DFT results

orthorhombic Mg5Ag6 (#71) / DFT-r2SCAN / formation energy from the elements -0.11 eV/atom
Se in place of As at the interface of In0.25Ga0.75As on GaAs(001), 1.56×10¹⁴ per cm² / DFT-HSE06 / energy change on moving the impurity from the main interface site to the As site in the bulk of GaAs 0.11 eV / dopant energy on the As lattice site in the second GaAs atomic layer from the interface, relative to the primary interface site 0.08 eV / impurity energy on the As sublattice in the first atomic plane of In0.25Ga0.75As, referenced to the principal interfacial site 0.00 eV / energy change on moving the impurity from the main interface site to the As site in the bulk of In0.25Ga0.75As -0.04 eV